{"compound": "SnPt₂Se₆", "system": "In dopant on a Sn site (In_Sn) in a sheet, substituted fraction x = 1/4", "method": "vdW-DF-cx", "remark": "doubtful", "total magnetic moment per cell [Bohr magnetons]": 0.469, "largest single-site spin moment (m_max) [Bohr magnetons]": 0.052}
{"compound": "Ag₂CuAsTe₄", "space_group": "I4̄, #82", "system": "biaxially strained by +2% in the (110) plane", "method": "PBEsol+D3(BJ)", "calculated E_gap [eV]": 0.0}
{"compound": "K2NaInP2", "space_group": "Ibam", "method": "HSE06", "calculated E_gap [eV]": 1.9}
{"compound": "N-wollastonite (YSiO₂N)", "space_group": "C2/c, #15", "system": "C dopant on an O site (C_O), 8f site, fractional coordinates 0.16, 0.48, 0.7", "method": "r²SCAN with HSE06 band edges", "remark": "By its imaginary polar vibration the perfect crystal would distort at 0 K, and these numbers are for the undistorted form", "(−/2−) defect level above the top of the valence band [eV]": 3.01, "(−/2−) defect level below the bottom of the conduction band [eV]": 2.76}
{"compound": "C₁₃H₁₈N₄O₃S", "space_group": "P1̄, #2", "method": "r²SCAN+rVV10", "mean C Bader volume [Å^3]": 8.8, "mean H Bader volume [Å^3]": 5.7, "mean O Bader volume [Å^3]": 16.0, "mean N Bader volume [Å^3]": 12.1, "mean S Bader volume [Å^3]": 32.0}
{"compound": "Si₃P₄", "space_group": "C2/m, #12", "method": "r²SCAN", "formation enthalpy [eV/atom]": -0.1}
{"compound": "Pt₅AgAs", "space_group": "P4/mmm, #123", "method": "r²SCAN", "DOS at EF [per eV per atom]": 0.65}
{"compound": "Ba₂SrSnO", "space_group": "P4/mmm, #123", "method": "HSE06", "formation enthalpy [eV/atom]": -1.5}
{"compound": "La₃Ni₉Si₂", "space_group": "Immm, #71", "method": "r²SCAN", "energy width ΔE of the hyperbolic window [eV]": 0.00, "average interband ε₂ between 800 and 2500 nm": 43}
{"compound": "C₁₅H₁₆O₂S₂", "space_group": "P1̄, #2", "method": "r²SCAN+rVV10", "electron density-of-states effective mass [m0]": 7.7, "electron effective density of states (Nc) at 300 K [per cm³]": 5.4e+20, "energy difference between the first and second conduction bands [eV]": 0.00, "hole effective mass [m0]": 5.1, "valence-band density-of-states effective mass [m0]": 5.1, "NV (300 K) [per cm³]": 2.9e+20}
{"compound": "Nb₃Si (110)/Cu (110) stack, coincidence cell 2", "method": "r²SCAN+rVV10", "work of separation W_sep [J/m^2]": 3.98, "shortest nearest-neighbor distance across the interface [Å]": 2.56, "junction contact potential [eV]": 0.0540}
{"compound": "ZrRh3Si2", "space_group": "C2/m", "method": "r²SCAN", "Zr 4d contribution to N(EF) in states per eV per Zr atom": 0.74, "Rh 4d contribution to N(EF) in states per eV per Rh atom": 0.44, "Si 3p contribution to N(EF) in states per eV per Si atom": 0.26}